Compound; Symmetry; Functional; Result
TiTa3Si2C6; P3m1; MACE-MPA-0 (machine-learned potential); "unit cell volume (12 atoms) 152.4 Å³; volume per atom 12.70 Å³"
alpha-BeSO4; -; GGA-PBEsol; unit cell volume (Z = 2) 142.3 Å³
H2GaCl5; P1; r2SCAN+D3(BJ); "unit cell volume 182.2 Å³; number of formula units Z 1"
C11H4O3S2; P21; r2SCAN+rVV10; "unit cell volume 464.8 Å³; number of formula units Z 2"
In2AlSb3; P3m1; DFT-LDA; "unit cell volume 383.7 Å³; number of atoms in the cell 12"
Ni3Ga2Si; P6/mmm; r²SCAN; "unit cell volume (6 atoms) 80.94 Å³; volume per atom 13.49 Å³"
Mg4PtRh; Cmmm; GGA-PBEsol; "unit cell volume 206.1 Å³; number of atoms in the cell 12; volume per atom 17.18 Å³"
Ga4Al2As3P3; P3m1; HSE; "unit cell volume 260.0 Å³; number of formula units Z 1"
spinel HgIn2S4; -; B3LYP; unit cell volume (56 atoms) 1370 Å³
CaV2O6; C2/m; r2SCAN0; "unit cell volume 252.7 Å³; number of atoms in the cell 18"
Sc2In2S; R-3m; r²SCAN; unit cell volume (hexagonal axes, Z = 3) 339.0 Å³
BeCdSi2As4; I-4; r²SCAN; "unit cell volume 342.6 Å³; number of formula units Z 2; volume per atom 21.41 Å³"